First-principles data

Within r²SCAN+rVV10, the copper zirconium telluride Cu₃ZrTe₄ (space group P4̄3m) is found to have a conventional cell volume (8 atoms) of 208.9 Å³ and a volume per atom of 26.11 Å³. the Li-Zn-Pb-Sn compound Li₄Zn₂PbSn (space group R3̄m) was studied in SevenNet-l3i5 (machine-learned potential), where its conventional cell volume (hexagonal axes, 24 atoms) equals 419.1 Å³. Within CHGNet 0.3.0 (machine-learned potential), zircon-type ScVO₄ is found to have a unit cell volume of 292.7 Å³, a number of atoms in the cell of 24 and a volume per atom of 12.20 Å³. Ni3Pd3Pt2 (space group Immm) was studied in r2SCAN, where its cell volume equals 217.9 Å³ and its number of formula units Z equals 2. the vanadium nitride V₂N (space group R3̄m) was studied in PET-MAD-S 1.6 (machine-learned potential), where its unit-cell volume (hexagonal axes, 9 atoms) equals 92.68 Å³ and its volume per atom equals 10.30 Å³. Within r²SCAN+rVV10, FrIF (space group P2₁/c) is found to have a unit-cell volume of 413.0 Å³ and a number of atoms in the cell of 12. Within r2SCAN, Ti2RuAu (space group P4/mmm) is found to have a cell volume (4 atoms) of 62.90 Å³. Within r2SCAN, Na3Ce3TiS8 (space group R-3m) is found to have a unit cell volume (hexagonal axes) of 1122 Å³ and a number of atoms in the cell of 45. SrPtSi3 (space group I4mm) was studied in PBEsol, where its unit cell volume (Z = 2) equals 181.9 Å³. Within r²SCAN+D4, AlSiTe₃ (space group P3̄1m) is found to have a volume of the conventional unit cell of 294.0 Å³, a number of formula units Z of 2 and a volume per atom of 29.40 Å³. ordered Hg₀.₅Zn₀.₅Se₀.₅Te₀.₅ (space group P3m1) was studied in PBE+D3(BJ), where its conventional cell volume (4 atoms) equals 117.0 Å³. the vanadium aluminum carbide V₃AlC₂ (space group P6₃/mmc) was studied in r2SCAN, where its unit cell volume (Z = 2) equals 130.6 Å³.